DFT results

According to r²SCAN+rVV10, Mg2GeSe4 [I-42m] has a field gradient Vzz (Mg) of 0.57 ×10²¹ V/m², a field gradient's asymmetry (Mg) of 0.00, a quadrupole coupling size (Mg) of 2.75 MHz, a highest NQR line (Mg) of 0.825 MHz, a field gradient Vzz (Ge) of 1.71 ×10²¹ V/m² and a field gradient's asymmetry (Ge) of 0.00.
At the r2SCAN level, MgGa2GeN4 [I-42m] shows a field gradient Vzz (Mg) of 1.01 ×10²¹ V/m², a field gradient's asymmetry (Mg) of 0.00, a quadrupole coupling size (Mg) of 4.86 MHz, a highest NQR line (Mg) of 1.46 MHz, a field gradient Vzz (Ga) of 1.27 ×10²¹ V/m² and a field gradient's asymmetry (Ga) of 0.00.
According to r²SCAN+rVV10, TlAgTiTe3 [P2_1/m] has a field gradient Vzz (Tl) of 6.02 ×10²¹ V/m², a field gradient's asymmetry (Tl) of 0.27, a field gradient Vzz (Ag) of -0.80 ×10²¹ V/m², a field gradient's asymmetry (Ag) of 0.67, a field gradient Vzz (Ti) of -2.27 ×10²¹ V/m² and a field gradient's asymmetry (Ti) of 0.04.
According to r2SCAN, YZr4Ir5 [P4/mmm] has a field gradient Vzz (Y) of -6.35 ×10²¹ V/m² and a field gradient's asymmetry (Y) of 0.00.
According to r2SCAN, K3Zn(NO3)Cl4 [Pnma] has a field gradient Vzz (Zn) of 0.98 ×10²¹ V/m², a field gradient's asymmetry (Zn) of 0.09, a quadrupole coupling size (Zn) of 2.90 MHz, a highest NQR line (Zn) of 0.869 MHz, a field gradient Vzz (N) of -0.12 ×10²¹ V/m² and a field gradient's asymmetry (N) of 0.17.
At the r2SCAN level, CaRuO3 [R-3c] shows a field gradient Vzz (Ca) of 3.55 ×10²¹ V/m², a field gradient's asymmetry (Ca) of 0.00, a quadrupole coupling size (Ca) of 3.50 MHz, a highest NQR line (Ca) of 0.751 MHz, a field gradient Vzz (Ru) of -1.18 ×10²¹ V/m² and a field gradient's asymmetry (Ru) of 0.00.
At the r2SCAN level, CrPd3Pt4 [I4/mmm] shows a field gradient Vzz (Cr) of 1.62 ×10²¹ V/m², a field gradient's asymmetry (Cr) of 0.00, a quadrupole coupling size (Cr) of 5.88 MHz and a highest NQR line (Cr) of 2.94 MHz.
According to r2SCAN, Y3Ag4Zn2 [C2/m] has a field gradient Vzz (Zn) of 8.34 ×10²¹ V/m², a field gradient's asymmetry (Zn) of 0.10, a quadrupole coupling size (Zn) of 24.6 MHz and a highest NQR line (Zn) of 7.37 MHz.
At the r2SCAN level, Nb2Fe3Zn [P6_3/mmc] shows a field gradient Vzz (Zn) of -2.76 ×10²¹ V/m², a field gradient's asymmetry (Zn) of 0.00, a quadrupole coupling size (Zn) of 8.13 MHz and a highest NQR line (Zn) of 2.44 MHz.
According to r2SCAN, Na3MnNp2N6 [C2/m] has a field gradient Vzz (Mn) of -5.23 ×10²¹ V/m², a field gradient's asymmetry (Mn) of 0.17, a quadrupole coupling size (Mn) of 41.8 MHz and a highest NQR line (Mn) of 12.5 MHz.
At the r2SCAN level, K3Zr(SO4)F5·H2O [P21/c] shows a field gradient Vzz (Zr) of -7.00 ×10²¹ V/m², a field gradient's asymmetry (Zr) of 0.96, a quadrupole coupling size (Zr) of 29.8 MHz, a highest NQR line (Zr) of 7.92 MHz, a field gradient Vzz (S) of 2.80 ×10²¹ V/m² and a field gradient's asymmetry (S) of 0.85.
At the r²SCAN+rVV10 level, BaCuNpSe3 [P2_1/m] shows a field gradient Vzz (Ba) of 2.54 ×10²¹ V/m², a field gradient's asymmetry (Ba) of 0.62, a quadrupole coupling size (Ba) of 14.5 MHz, a highest NQR line (Ba) of 7.69 MHz, a field gradient Vzz (Cu) of -1.38 ×10²¹ V/m² and a field gradient's asymmetry (Cu) of 0.45.
According to r2SCAN, CaBe2Ge2-type SrPd2Sb2 has a field gradient Vzz (Sr) of 1.06 ×10²¹ V/m², a field gradient's asymmetry (Sr) of 0.00, a quadrupole coupling size (Sr) of 7.84 MHz and a highest NQR line (Sr) of 1.31 MHz.
According to r2SCAN, CaZrNi10 [Pmmm] has a field gradient Vzz (Ca) of 2.52 ×10²¹ V/m², a field gradient's asymmetry (Ca) of 0.00, a quadrupole coupling size (Ca) of 2.49 MHz, a highest NQR line (Ca) of 0.533 MHz, a field gradient Vzz (Zr) of 9.16 ×10²¹ V/m² and a field gradient's asymmetry (Zr) of 0.12.
At the r2SCAN level, UO2(SeO4) [P21/c] shows a field gradient Vzz (U) of 83.4 ×10²¹ V/m², a field gradient's asymmetry (U) of 0.18, a field gradient Vzz (Se) of -1.44 ×10²¹ V/m² and a field gradient's asymmetry (Se) of 0.78.
At the r2SCAN level, V12MnSn3 [Pmmm] shows a field gradient Vzz (Mn) of -1.53 ×10²¹ V/m², a field gradient's asymmetry (Mn) of 0.21, a quadrupole coupling size (Mn) of 12.2 MHz and a highest NQR line (Mn) of 3.64 MHz.